Calculated properties

According to r2SCAN+rVV10 with HSE06 band edges, substitutional F on the Te site (FTe) in CdAg2GeTe2Se2 (space group C2) (in the growth limit that most favours this defect) has a defect formation energy at the valence band maximum (q = +1) of 0.90 eV and a defect formation energy at the valence band maximum (q = -1) of 2.18 eV.